Cu4CdSi2S7 (Cc, no. 9), (100) surface; r²SCAN; surface energy 0.49 J/m2
ScNiMg (P-62m, no. 189); PBEsol+DMFT; largest lasting moment of a d shell in the paramagnet 0.033 μB; largest instantaneous moment of a d shell 0.966 μB; mass enhancement of the quasiparticles 1.056